With r2SCAN meta-GGA, we obtain for BaSeO₃ in #62 a minimum selenium–oxygen bond distance d_min of 1.70 Å and a minimum barium–oxygen bond distance d_min of 2.79 Å.

With r2SCAN meta-GGA, we obtain for V4Mo3Ir in P4/mmm a minimum vanadium–molybdenum bond distance d_min of 2.63 Å and a minimum vanadium–iridium bond distance d_min of 2.64 Å.

Calculations on LaTlS₂ in #166 with r²SCAN+rVV10 yield a minimum lanthanum–sulfur bond distance d_min of 2.90 Å and a minimum thallium–sulfur bond distance d_min of 3.26 Å.

Calculations on BeLiN₂H₅F₄ in #33 with r2SCAN meta-GGA yield a minimum nitrogen–hydrogen bond distance d_min of 1.02 Å, a minimum beryllium–fluorine bond distance d_min of 1.53 Å and a minimum lithium–fluorine bond distance d_min of 1.83 Å.